Simulation summary

## Ta5VC6 in C2/m
r²SCAN results
states at the Fermi level per eV per atom of its element (Ta 5d): 0.34
states at the Fermi level per eV per atom of its element (V 3d): 0.90
states at the Fermi level per eV per atom of its element (C 2p): 0.13